DFT results

* K3NpF6 (potassium neptunium fluoride) [P2_1/c]: r²SCAN+U valence band edge splitting ΔEv between spin channels 5.01 eV, opposite-spin conduction band edge above the CBM 0.13 eV
* Eu2InNbO6 (europium indium niobium oxide) [P2_1/c]: DFT-r2SCAN valence band edge splitting ΔEv between spin channels 3.89 eV, opposite-spin conduction band edge above the CBM 0.10 eV
* KAgMoCl6 (potassium silver molybdenum chloride) [P-31c]: r²SCAN+U+rVV10 valence band edge splitting ΔEv between spin channels 0.20 eV, opposite-spin conduction band edge above the CBM 1.71 eV
* Rb3Zn2VF9 (rubidium zinc vanadium fluoride) [P-3m1]: r²SCAN+U valence band edge splitting ΔEv between spin channels 3.75 eV, opposite-spin conduction band edge above the CBM 0.14 eV
* NaScPuBr6 (sodium scandium plutonium bromide) [P-31c]: r²SCAN+U valence band edge splitting ΔEv between spin channels 3.35 eV, opposite-spin conduction band edge above the CBM 0.38 eV
* V2Se3 (vanadium selenide) [P-1]: DFT-r2SCAN valence band edge splitting ΔEv between spin channels 0.29 eV, opposite-spin conduction band edge above the CBM 0.59 eV
* Fr3MnBr5 (francium manganese bromide) [I4/mcm]: r²SCAN+U+rVV10 valence band edge splitting ΔEv between spin channels 0.06 eV, opposite-spin conduction band edge above the CBM 0.29 eV